compound & space group & system & experimental value & functional & result \\
\hline
BaLaTi$_2$N$_5$ & P4/mmm, tetragonal & uniaxial [001] strain of +1% & - & PBEsol & optical reflectance for 589 nm light 28.61 %; 589 nm refractive index 2.933; extinction coefficient at 589 nm 0.982; 193 nm refractive index 2.028; extinction coefficient at 193 nm 1.221 \\
YCoIn$_5$ & P4/mmm, tetragonal & - & - & PBEsol & optical reflectance for 589 nm light 65.22 %; 589 nm refractive index 3.949; extinction coefficient at 589 nm 4.575; 193 nm refractive index 0.761; extinction coefficient at 193 nm 2.275 \\
Nb$_3$WC$_2$N$_2$ & P3m1, trigonal & - & - & PBEsol & optical reflectance for 589 nm light 47.67 %; 589 nm refractive index 4.446; 193 nm refractive index 2.203; extinction coefficient at 193 nm 2.403 \\
ZnO & P3m1, trigonal & - & ZnO (wurtzite, P63mc): refractive index = 2.029 (300 K, one of two principal indices) & PBEsol & optical reflectance for 589 nm light 13.99 %; 589 nm refractive index 2.108; extinction coefficient at 589 nm 0.380; 193 nm refractive index 2.089; extinction coefficient at 193 nm 0.643; threshold energy for strong absorption (10 per micrometer) 2.346 eV \\